DFT-r2SCAN run on Co₂RuGa₃ [P4/mmm] finished: principal EFG component V_zz at the Co site = -2.45 ×10²¹ V/m², quadrupole asymmetry parameter for cobalt = 0.31, size of the Co NMR quadrupolar coupling C_Q = 24.9 MHz, Co NQR frequency ν_NQR (highest line) = 5.29 MHz, principal EFG component V_zz at the Ru site = -2.71 ×10²¹ V/m², quadrupole asymmetry parameter for ruthenium = 0.76
DFT-HSE06 run on Cs3LaBi2Se6 [C2/m] finished: computed smallest direct band-gap energy E_g,dir = 2.60 eV, computed band gap in the presence of spin-orbit coupling = 2.00 eV, computed spin-orbit-corrected direct band-gap energy = 2.01 eV
DFT-r2SCAN run on ScTaRu [Cmcm] finished: average partial charge on scandium by Bader partitioning = 1.49 e, average partial charge on tantalum by Bader partitioning = 0.20 e, average partial charge on ruthenium by Bader partitioning = -1.69 e
DFT-HSE06 run on SrLa2F8 [Cm] finished: optical dielectric constant = 2.35, index of refraction (n) = 1.53, linear birefringence = 0.049, normal-incidence reflectance below the band gap = 0.044, electronic dipole polarizability = 12.6 Å³ per formula unit
r2SCAN+rVV10 run on Au₂InBi₂ [P6₃/mmc] finished: intraband plasma frequency = 5.22 eV, Fermi-surface rms average of v_F = 8.68 ×10⁵ m/s, ρλ = 17.2 ×10⁻¹⁶ Ω m², min. plasma freq. = 4.77 eV, maximum Drude plasma frequency = 6.02 eV, product of bulk resistivity and mean free path (ρ_0λ) along the optimal axis = 13.1 ×10⁻¹⁶ Ω m²
DFT-r2SCAN run on La₄RhSi₃ [Pmm2] finished: 11 component of the elastic stiffness tensor in Voigt notation = 97.5 GPa, 12 component of the elastic stiffness tensor in Voigt notation = 51.0 GPa, 13 component of the elastic stiffness tensor in Voigt notation = 60.0 GPa, 22 component of the elastic stiffness tensor in Voigt notation = 108 GPa, 23 component of the elastic stiffness tensor in Voigt notation = 52.3 GPa, 33 component of the elastic stiffness tensor in Voigt notation = 64.5 GPa
DFT-r2SCAN run on LaAgIn6 [Cmmm] finished: average partial charge on lanthanum by Bader partitioning = 1.25 e, average partial charge on silver by Bader partitioning = -0.41 e, average partial charge on indium by Bader partitioning = -0.14 e
r2SCAN+U run on Tl₂UI₂Br₄ [C2/m] finished: abs(m_spin) on U (SOC) = 1.83 μB, total spin magnetization with SOC = 1.91 μB per formula unit
HSE06 + SOC run on orthorhombic CaTa₂O₆, hole carriers (remark: The holes are so heavy that they may hop rather than move in bands, which the calculation assumes) finished: Seebeck coefficient at 900 K and a carrier concentration of 1e+18 cm⁻³ = 899 uV/K, Seebeck coefficient at 900 K and a carrier concentration of 1e+19 cm⁻³ = 701 uV/K, Seebeck coefficient at 900 K and a carrier concentration of 1e+20 cm⁻³ = 503 uV/K, Seebeck coefficient at 900 K and a carrier concentration of 1e+21 cm⁻³ = 307 uV/K
DFT-r2SCAN run on Ag3Sb [Pmmn] finished: colour parameter L* = 82, a* (CIELAB colour) = -2, CIE b* = 0.00, CIE 1976 a,b chroma = 2
r2SCAN+U run on MnTi₂O₅ [C2/c] finished: average spin moment per Mn atom including induced moments = 5 μB
DFT-r2SCAN run on NiZn2Al [Pmmn] finished: ρλ along the worst axis = 14.5 ×10⁻¹⁶ Ω m²
DFT-r2SCAN run on Nb₆VPd [I4/mmm] finished: niobium 4d density of states at the Fermi energy per eV per niobium atom = 0.76, vanadium 3d density of states at the Fermi energy per eV per vanadium atom = 1.19, palladium 4d density of states at the Fermi energy per eV per palladium atom = 0.33
r2SCAN+U run on α-CrPO4-type SrCo₂Fe(PO₄)₃, at 600 K finished: κ_L,a = 2.0 W/m-K, κ_lat (b axis) = 2.1 W/m-K, κ_L,c = 2.5 W/m-K
DFT-PBEsol run on NaLaTiO4 [P4/nmm], (100) surface, 7.5 Å film finished: VBM depth below vacuum = 5.0 eV
r2SCAN+U+rVV10 run on HfTaMoO₆ [P3̄1c] finished: magnetic moment = 0.0 μB per atom
DFT-r2SCAN run on LaMg₆Sn₂ [P4/mmm] finished: free-carrier plasma energy without interband screening = 4.15 eV, minimum unscreened ħω_p over polarizations = 3.92 eV, lowest plasmon energy = 11.88 eV, localized surface plasmon resonance quality factor −ε_1/ε_2 at 633 nm = 0.56, solar absorptance at zero transmittance = 31 %, luminous transmittance of a 10 nm thick film = 19 %
rMS-RPBEl run on Li4OBr2 [I4/mmm], (100) surface, 5.8 Å film finished: VBM depth below vacuum = 5.5 eV
r2SCAN + SOC run on BaLa₂PdO₅ [P4/mbm], hole carriers finished: maximum power factor divided by relaxation time at 300 K = 13 ×10¹⁰ W/(m K² s), maximum power factor divided by relaxation time at 600 K = 19 ×10¹⁰ W/(m K² s), maximum power factor divided by relaxation time at 900 K = 19 ×10¹⁰ W/(m K² s)
r2SCAN+rVV10 shifted to the HSE06 gap run on Al₂SbTe₄ [P4/nnc] finished: index of refraction at 589 nm for light polarized perpendicular to the c-axis = 4.66, RI at 589 nm (along c) = 3.40
r2SCAN+rVV10 run on C₁₆H₁₂N₂O₂ [P1̄] finished: root-mean-square displacement of carbon atoms along a at 298 K = 0.169 angstrom, rms displacement of C along the b axis at 298 K = 0.158 angstrom, rms displacement of C along c at 298 K = 0.159 angstrom, root-mean-square displacement of hydrogen atoms along a at 298 K = 0.221 angstrom, rms displacement of H along the b axis at 298 K = 0.214 angstrom, rms displacement of H along c at 298 K = 0.230 angstrom
DFT-r2SCAN run on Hf₂Ti₃Sb₂ [C2/m] finished: N(E_F) = 0.50 per eV per atom
DFT-r2SCAN run on Rh₁₄CuAl [P4/mmm], neutral Rh vacancy (VRh) (site 1 of 5), 32-atom cell, from the pure elements finished: energy of formation = 1.7 eV
HSE06 + SOC run on chalcopyrite MgSnSb₂, conduction electrons finished: maximum S²σ/τ at 300 K for abs(S) ≥ 100 μV/K = 8.7 ×10¹⁰ W/(m K² s)
DFT-r2SCAN run on NbNi₉Al₂ [P4/mmm] finished: absorptive part of the interband relative permittivity at 0.5 eV = 26, absorptive part of the interband relative permittivity at 0.75 eV = 46, absorptive part of the interband relative permittivity at 1 eV = 54, absorptive part of the interband relative permittivity at 1.25 eV = 64, absorptive part of the interband relative permittivity at 1.5 eV = 60, absorptive part of the interband relative permittivity at 2 eV = 29
r2SCAN+DMFT at 600 K run on Al₃MoO₆ [Ia3̄], double counting: following, bands: r2scan, kelvin: 600 finished: magnetic-ion PDOS normalized to the total DOS at the poorer DMFT gap edge (0 when the gap is absent or determined by a wide band) = 84 %
DFT-r2SCAN run on La3Mg3In8 [Immm] finished: intraband plasma frequency Ω_p = 3.0 eV, rms Fermi velocity = 0.51 ×10⁶ m/s, ħω_ln = 9.7 meV, Allen–Dynes root-mean-square phonon frequency ω_2 = 13 meV, Eliashberg function moment 2∫ω α²F(ω) dω = 56 meV², phonon energy at which the cumulative electron-phonon coupling λ(ω) reaches half its total = 9.7 meV
PBEsol+DMFT run on LaMo2Si2C [P4/mmm] finished: largest lasting magnetic moment of any d shell in the paramagnetic regime = 0.119 μB, largest instantaneous d-shell magnetic moment = 1.725 μB, quasiparticle mass renormalisation = 1.105
DFT-HSE06 run on MnIn2Ti2S6 [C2/m] finished: electron effective mass m* = 0.86 m0
r2SCAN+U run on Sr₂Ti₂O₅ [Pbam] (remark: metallic, and in good metals electrons carry most of the heat) finished: K/μ = 1.66, longitudinal acoustic velocity = 6.65 km s⁻¹, shear-wave speed c_s = 3.84 km s⁻¹, mean sound speed = 4.26 km s⁻¹, Θ_D = 536 K, κ_L,min = 1.4 W/m-K
DFT-r2SCAN run on Mn₁₃Fe₃ [Amm2], (211) facet finished: surface energy per unit area = 1.9 J m⁻²
PET-OMat-S (machine-learned potential) run on Ba₂SrIn [P4mm], Cs dopant on a Ba site (CsBa) (12-fold site), 1 in 16 finished: substitution energy = 0.4 eV